| Formula | Symmetry | Functional | Remark | Result |
|---|---|---|---|---|
| Ta4AlC3 | P63/mmc | LDA | - | unit-cell volume (Z = 2) 197.0 Å³; volume per atom 12.31 Å³ |
| rubidium zinc palladium fluoride Rb$_2$ZnPd$_3$F$_{12}$ | C2/m | r2SCAN | - | unit cell volume 599.0 Å³; number of formula units Z 2 |
| Li2VO2N | Imm2 | r2SCAN+rVV10 | - | volume of the unit cell 127.1 Å³; number of formula units Z 2 |
| Ga$_4$AgCuLi$_2$S$_8$ | Amm2 | SevenNet-0 (machine-learned potential) | - | unit cell volume 651.2 Å³; number of formula units Z 2; volume per atom 20.35 Å³ |
| Ca2GeS4 | Ama2 | r2SCAN | - | unit cell volume 651.3 Å³; number of atoms in the cell 28; volume per atom 23.26 Å³ |
| AcOCl | P4/nmm | LDA | - | volume of the conventional unit cell (Z = 2) 121.3 Å³ |
| lithium gallium chloride LiGaCl$_4$ | I-4 | PET-MAD-S 1.6 (machine-learned potential) | - | conventional cell volume 322.5 Å³; number of atoms in the cell 12; volume per atom 26.88 Å³ |
| Fe$_4$PdNi$_5$ intermetallic | Pmmm | BEEF-vdW | - | volume of the unit cell (Z = 1) 119.4 Å³ |
| fcc Hf | - | MACE-MPA-0 (machine-learned potential) | - | cell volume 88.94 Å³; number of atoms in the cell 4 |
| molybdenum carbide MoC | P6$_3$/mmc | MACE-MPA-0 (machine-learned potential) | - | unit cell volume 41.23 Å³; number of atoms in the cell 4 |
| potassium titanium oxide K$_2$TiO$_3$ | Cmce | r2SCAN | - | conventional cell volume 857.3 Å³; number of atoms in the cell 48 |
| thallium tin sulfide Tl$_2$Sn$_2$S$_3$ | C2/c | r2SCAN+rVV10 | - | volume of the conventional unit cell (28 atoms) 765.2 Å³ |
| Rb2LaMg3F12 | R-3m | r2SCAN | - | cell volume (hexagonal axes, Z = 3) 795.4 Å³ |
| SnGeS2Te2 | Pm | optB88-vdW | - | conventional cell volume 181.7 Å³; number of formula units Z 1 |
| InGaAl4Sb2As4 | Cm | r2SCAN | - | unit cell volume (24 atoms) 620.6 Å³ |
| InGa$_5$P$_2$Bi$_4$ | P3m1 | MACE-MPA-0 (machine-learned potential) | - | volume of the conventional unit cell 355.5 Å³; number of atoms in the cell 12 |
| HfSiS | P4/nmm | r2SCAN | - | conventional cell volume 99.33 Å³; number of atoms in the cell 6; volume per atom 16.56 Å³ |
| HgNaSbS$_4$ | I-4 | r2SCAN | - | volume of the unit cell 412.8 Å³; number of atoms in the cell 14 |
| HfTi$_5$Ru$_6$ intermetallic | Immm | r2SCAN | - | volume of the unit cell 356.2 Å³; number of atoms in the cell 24 |
| Pb$_5$SSe$_3$Te | I4mm | PET-OMat-S (machine-learned potential) | - | cell volume V 617.6 Å³; number of formula units Z 2; volume per atom 30.88 Å³ |
| silver chloride Ag$_5$Cl$_8$ | C2/m | r2SCAN+rVV10 | - | unit cell volume 606.1 Å³; number of atoms in the cell 26; volume per atom 23.31 Å³ |
| HfCo$_4$Al$_8$ intermetallic | I4/mmm | SevenNet-0 (machine-learned potential) | - | volume of the conventional unit cell (Z = 2) 358.6 Å³; volume per atom 13.79 Å³ |
| Mg4AuGa | I422 | r2SCAN | - | volume of the conventional unit cell (Z = 2) 240.0 Å³; volume per atom 20.00 Å³ |
| antifluorite Li2Te | Fm-3m | PBE | - | unit cell volume 278.0 Å³; number of atoms in the cell 12 |
| Li$_4$OS | P-43m | PBEsol+D3(BJ) | - | cell volume 100.4 Å³; number of formula units Z 1; volume per atom 16.73 Å³ |
| calcium aluminum oxide Ca$_3$Al$_2$O$_6$ | R3c | HSE06 | - | unit cell volume (hexagonal axes, Z = 18) 2681 Å³; volume per atom 13.54 Å³ |
| gallium aluminum antimonide Ga$_3$AlSb$_4$ | P3m1 | PBEsol | - | cell volume 230.0 Å³; number of formula units Z 1 |
| Na3H3Se2S | P3m1 | r2SCAN | - | cell volume (9 atoms) 166.9 Å³ |
| ZnO | P63/mmc | r2SCAN | - | cell volume V 39.44 Å³; number of atoms in the cell 4 |
| TiTaCu$_2$ intermetallic | Pmm2 | EAM (force field) | doubtful: it relaxed to a cell whose proportions differ from the given one's by over 8% | conventional cell volume 59.16 Å³; number of atoms in the cell 4 |
| L12-ordered Pt$_3$Ni | - | optB88-vdW | - | unit cell volume 58.67 Å³; number of formula units Z 1 |
| spinel V$_2$MgO$_4$ | - | PBEsol | not the ground state | unit cell volume 581.8 Å³; number of formula units Z 8 |